First-principles data

InPu in P4/mmm | DFT-r2SCAN (remark: other calculations of this phase find no net moment) | magnetic moment 5.85 μB per formula unit
TaLiSe₂ in R3m | DFT-r2SCAN | magnetic moment 0.00 μB per formula unit
Mn₂P₂As₃Cl₃ in P31m | DFT-HSE06 (remark: another spin order may be lower) | magnetic moment 8.67 μB per formula unit
Ga₃Co₄Hf₂ in C2/m | DFT-HSE06 (remark: other calculations of this phase find no net moment) | magnetic moment 4.59 μB per formula unit
RuZnTeO₆ in P4₂nm | DFT-r2SCAN | magnetic moment 0.00 μB per formula unit
Bi₂MgBa in I4/mmm | DFT-r2SCAN | magnetic moment 0.00 μB per formula unit
TlPbSCl in Cmcm | r2SCAN+rVV10 | magnetic moment 0.00 μB per formula unit
Ni₂MoZrGe₄ in P4mm | DFT-PBEsol | magnetic moment 0.25 μB per formula unit
NbVScO₆ in P1̄ | DFT-r2SCAN (remark: another spin order may be lower) | magnetic moment 1.00 μB per formula unit
MgSc₄B₄ON₂ in R3m | DFT-r2SCAN | magnetic moment 0.00 μB per formula unit
Al₂CoPd₆ in Fmmm | r2SCAN+rVV10 (remark: not the ground state) | magnetic moment 2.22 μB per formula unit
CuC6O6S2F4·6H2O in P-1 | r2SCAN+rVV10 | magnetic moment 1.00 μB per formula unit
Ba2CaCu2HgO6 in P4/mmm | DFT-r2SCAN | magnetic moment 0.00 μB per formula unit
ThB2O5 in Pmn21 | DFT-HSE06 | magnetic moment 0.00 μB per formula unit
Ni5Zn4Ge2 in Immm | DFT-r2SCAN | magnetic moment 0.00 μB per formula unit
CuYCsBr₆ in P1 | r2SCAN+rVV10 | magnetic moment 1.00 μB per formula unit